Crystal & Symmetry & Functional & Result \\
\hline
Lu₂SbTe & No. 160 & HSE06 hybrid DFT & theoretical Eg 0.00 eV \\
HfCuSn & No. 186 & r2SCAN meta-GGA & B0 115 GPa \\